Calculated properties

According to the RPA on the bulk modulus (on r2SCAN's orbitals), Sc3SiN2 (P63/mmc) has a B0 (RPA) of 156 GPa.

At the the RPA on the bulk modulus (on r2SCAN's orbitals) level, hexagonal Nb4C3N (P6_3/mmc) shows a B0 (RPA) of 310 GPa.

According to the RPA on the bulk modulus (on r2SCAN's orbitals), HfPd7As2 (I4/mmm) has a B0 (RPA) of 166.9 GPa.